First-principles data

Q: What does DFT-r2SCAN give for GaSr₆N₅ [P6₃/mcm, #193] (300 K)?
A: The lattice thermal conductivity along the a axis is 3.0 W/mK, the κ_L,b is 3.0 W/mK and the lattice thermal conductivity along the c axis is 4.2 W/mK.